Simulation summary

formula & symmetry & method & energy above hull [meV/atom] & cohesive energy [eV/atom] & density [g/cm³] \\
\hline
Ca$_6$P$_3$N & R$\bar{3}$, No. 148 & r2SCAN+rVV10 & 72 & 4.11 & 2.23 \\